{"formula": "H3IrY", "sg": "#63", "xc": "DFT-r2SCAN", "d_NN(Ir–H) [Å]": 1.66, "d_NN(Y–H) [Å]": 2.35}
{"formula": "CuY3", "sg": "#71", "xc": "DFT-r2SCAN", "d_NN(Y–Cu) [Å]": 2.89}
{"formula": "AuGaY2", "sg": "#38", "xc": "DFT-r2SCAN", "d_NN(Au–Ga) [Å]": 2.86, "d_NN(Y–Ga) [Å]": 3.02, "d_NN(Y–Au) [Å]": 3.03}
{"formula": "C20H15BrN2OS", "sg": "#2", "xc": "r²SCAN+rVV10", "d_NN(C–Br) [Å]": 1.89}